First-principles data

orthorhombic Ca₃SbP in Pmma by r2SCAN+rVV10 -> interband absorption edge 1.28 eV, α_s (opaque sample) 68 %, fraction of daylight transmitted by a 10-nm-thick film 43 %, width of the hyperbolic region 0.00 eV, average interband ε₂ between 800 and 2500 nm 0.61